DFT results

crystal	space group	case	experiment	functional	remark	computed band gap [eV]
hexagonal molybdenum disilicide	-	-1.5% uniaxial strain along [11-20], other dimensions held	-	LDA	-	0.00
Pt₅Mn	P4/mmm	-	-	HSE06	not the ground state	0.00
Ga₂CaSe₂Te₂	Cccm	-	-	WC	-	0.85
GaScY₂N	P4/mmm	-	-	PBEsol	-	0.00
TiHfN₂S	I4mm	-0.5% biaxial strain in the (001) plane	-	MS0	-	1.18
Zn₃HgSe₂Te₂	P3m1	+3% uniaxial strain along [11-20], other dimensions held	-	PBEsol	-	0.00
C2/c ferrous metasilicate clinopyroxene	-	-	-	HSE06	-	3.18
HfNb2TiO8	P2/m	-	-	r²SCAN	-	0.00
MnSb₂S₄	C2/m	-	MnSb2S4 (phase not stated): band gap 1.0 eV (600 to 750 K, thermal gap, electrical conductivity)	HSE06	-	1.69
smithsonite (zinc carbonate)	R3̄c	-	-	PBEsol	-	3.66
ordered W₀.₂₅Mo₀.₇₅Se₂	P6̄m2	-3% biaxial strain in the (0001) plane	-	evGW0@r2SCAN	-	1.40
Sn₅As₄Se	C2/m	-	-	HSE06	-	0.00
C₄H₁₀N₄Si	P2₁	-	-	HSE06	-	6.83
Mn₈N	Fm3̄m	-	-	HSE06	doubtful	0.00
Cs2MnI2Br4	I4/mmm	-	-	HSE06	-	0.61
ordered Tl₂Te₀.₅Se₀.₅	P2₁/m	-	-	HSE06	-	0.66